{"compound": "C5H5AgClN3O3", "space_group": "P2_12_12", "system": "vacancy on the hydrogen sublattice (V_H), 4c site at fractional coordinates (0.26, 0.53, 0.7), chemical potentials from the compound's predicted decomposition products", "method": "r2SCAN+rVV10 with HSE06 band edges", "formation energy with Fermi level at valence band top (charge 0) [eV]": 1.57, "formation energy with Fermi level at valence band top (charge -1) [eV]": 3.38}